According to r²SCAN+rVV10, Ta3Te2Se4 (P-6m2) has a ρ of 8.33 g/cc.
At the r2SCAN level, NiSc8Al7F48 (R-3) shows a ρ of 3.04 g/cc, an energy relative to competing phases of 7 meV atom⁻¹ and an atomization energy per atom of 5.57 eV/atom.
At the r²SCAN+rVV10 level, glassy Al19.7B12.4Zr6.6O61.3 (remark: a learned potential made the glass) shows a mass density of 3.358 g/cc, a tensile modulus of 126.307 GPa, an average cation CN of 4.524, an average distance between bonded atoms of 1.807 Å and an energy of formation from the elements of -3.071 eV/atom.
According to r²SCAN+rVV10, VSe (P63/mmc) has a ρ of 5.94 g/cc and an atomization energy per atom of 4.88 eV/atom.
At the r2SCAN level, niobium molybdenum nitride (Nb3MoN4) (P-6m2) shows a ρ of 8.39 g/cc, an energy relative to competing phases of 25 meV atom⁻¹, an atomization energy per atom of 6.63 eV/atom and a density of states at the Fermi level of 0.36 per eV per atom.
At the r2SCAN level, magnesium nickel oxide (MgNiO3) (R-3) shows a ρ of 4.69 g/cc, an energy relative to competing phases of 16 meV atom⁻¹ and an atomization energy per atom of 4.72 eV/atom.
At the r2SCAN level, lithium silver vanadium oxide (LiAg2VO4) (C2221) shows a ρ of 5.17 g/cc, an energy relative to competing phases of 28 meV atom⁻¹ and an atomization energy per atom of 4.58 eV/atom.
According to r²SCAN+rVV10, NaBiO3 (C2/m) has a ρ of 6.28 g/cc, an energy relative to competing phases of 46 meV atom⁻¹ and an atomization energy per atom of 3.72 eV/atom. Experimentally, NaBiO3 (R-3) has a density of 6.5 g/cm³ (given as relative density).
At the r2SCAN level, TlSbTe2 (R-3m) shows a ρ of 7.05 g/cc, an energy relative to competing phases of -24 meV atom⁻¹ and an atomization energy per atom of 2.54 eV/atom. Experiment gives it a density of 7.26 g/cm³.
At the a learned potential level, glassy Si24.1Al8Y4.4O56.5N7 shows a mass density of 2.798 g/cc, an atomic number density ρ0 of 73.679 atoms/nm³ and an average cation coordination of 4.320.
At the r2SCAN level, cesium tin oxide (Cs4SnO4) (C2/m) shows a ρ of 5.064 g/cc, a mean nearest-neighbour distance of 2.447 Å, an a-axis length of 10.55 Å, a unit-cell parameter b of 6.893 Å, a c-axis length of 6.804 Å and a β (conventional cell) of 108.8 deg.
According to r²SCAN+rVV10, glassy Si32.1Mg11.9O15.7N40.3 (remark: a learned potential made the glass) has a mass density of 2.927 g/cc, a tensile modulus of 180.321 GPa, an average cation CN of 4.148, an average distance between bonded atoms of 1.839 Å and an energy of formation from the elements of -1.614 eV/atom.
At the r2SCAN level, uranium rhenium germanide (U2ReGe10) (P4/mmm) shows a ρ of 9.45 g/cc, an energy relative to competing phases of 149 meV atom⁻¹, an atomization energy per atom of 4.45 eV/atom and a density of states at the Fermi level of 0.51 per eV per atom.
At the r²SCAN+U level, SrFe12O19 (P63/mmc) shows a ρ of 5.07 g/cc and an energy relative to competing phases of 1 meV atom⁻¹. In the lab, it shows a density of 5.11 g/cm³ (M-type hexagonal ferrite, single crystal, flame-fusion crystal, SrO:Fe2O3 1:5.8, 4% Fe2+).
According to r2SCAN, Hf2Rb4B7N7F12 (P3) has a ρ of 3.69 g/cc, an energy relative to competing phases of 33 meV atom⁻¹ and an atomization energy per atom of 5.87 eV/atom.
At the r²SCAN+rVV10 level, glassy GeAsS (atomic ratio Ge:As:S = 28:36:36) (remark: a learned potential made the glass) shows a mass density of 3.87 g/cc.
At the r2SCAN level, Cs3BaEu4Mo8O32 (F222) shows a ρ of 5.21 g/cc, an energy relative to competing phases of -8 meV atom⁻¹, an atomization energy per atom of 5.67 eV/atom and a density of states at the Fermi level of 0.32 per eV per atom.
At the r²SCAN+rVV10 level, glassy In17.8Ga14.3Sn6.6O61.3 (remark: a learned potential made the glass) shows a mass density of 6.29 g/cc.
At the r2SCAN level, the Zr-Ga-Al compound ZrGaAl (Pmma) shows a ρ of 5.804 g/cc, a mean nearest-neighbour distance of 2.603 Å, an a-axis length of 4.195 Å, a unit-cell parameter b of 3.528 Å, a c-axis length of 7.266 Å and a ⟨dNN⟩ (Zr site, 14-fold coordination) of 3.072 Å.
At the r2SCAN level, ZnLiPS4 (I-4) shows a ρ of 2.57 g/cc, an energy relative to competing phases of -11 meV atom⁻¹ and an atomization energy per atom of 3.40 eV/atom.
At the r2SCAN level, barium zirconium rhenium oxide (Ba24Zr5ReO36) (P-3) shows a ρ of 6.22 g/cc, an energy relative to competing phases of 53 meV atom⁻¹ and an atomization energy per atom of 5.85 eV/atom.
At the r²SCAN+rVV10 level, ZnSr2AsN (P21/m) shows a ρ of 4.91 g/cc, an energy relative to competing phases of -59 meV atom⁻¹ and an atomization energy per atom of 3.71 eV/atom.
According to r2SCAN, Ni3InC (P63/mmc) has a ρ of 8.81 g/cc, an energy relative to competing phases of 190 meV atom⁻¹, an atomization energy per atom of 4.70 eV/atom and a density of states at the Fermi level of 0.31 per eV per atom.
At the r²SCAN+rVV10 level, glassy Zn30.4Ga15.7O53.9 (remark: a learned potential made the glass) shows a mass density of 5.333 g/cc, a tensile modulus of 91.085 GPa, an average cation CN of 4.241, an average distance between bonded atoms of 1.949 Å and an energy of formation from the elements of -1.711 eV/atom.
According to r2SCAN, Ga15Ir16Os16Ti16Ge (Fmm2) has a ρ of 14.67 g/cc, an energy relative to competing phases of 23 meV atom⁻¹, an atomization energy per atom of 6.40 eV/atom and a density of states at the Fermi level of 0.24 per eV per atom.
According to rev-vdW-DF2, the K-Ag compound KAg (R-3m) has a ρ of 3.04 g/cc, an energy relative to competing phases of 41 meV atom⁻¹ and a density of states at the Fermi level of 0.34 per eV per atom.
At the r2SCAN level, melt-quenched amorphous CoZrScB (atomic ratio Co:Zr:Sc:B = 55:18:5:22) (remark: a learned potential made the glass) shows a mass density of 7.35 g/cc.
At the r²SCAN+rVV10 level, bismuth scandium sulfide (BiSc6S4) (P63/mmc) shows a ρ of 4.61 g/cc, an energy relative to competing phases of 78 meV atom⁻¹, an atomization energy per atom of 5.33 eV/atom and a density of states at the Fermi level of 0.59 per eV per atom.
According to r2SCAN, thulium ruthenium oxide (Tm6RuO12) (R-3) has a ρ of 8.96 g/cc, an energy relative to competing phases of 5 meV atom⁻¹ and a density of states at the Fermi level of 0.16 per eV per atom.
According to r²SCAN+rVV10, glassy Y13.1Hf11.7Zr10.7O64.5 (remark: a learned potential made the glass) has a mass density of 6.655 g/cc, a tensile modulus of 133.486 GPa, an average cation CN of 6.435, an average distance between bonded atoms of 2.186 Å and an energy of formation from the elements of -3.763 eV/atom.
At the r²SCAN+rVV10 level, glassy Hf21.7La13.9O64.3 (remark: a learned potential made the glass) shows a mass density of 8.050 g/cc, a tensile modulus of 107.655 GPa, an average cation CN of 6.481, an average distance between bonded atoms of 2.264 Å and an energy of formation from the elements of -3.755 eV/atom.
At the r²SCAN+rVV10 level, AuVSe2 (P21/m) shows a ρ of 7.87 g/cc, an atomization energy per atom of 4.12 eV/atom and a density of states at the Fermi level of 0.136 per eV per atom.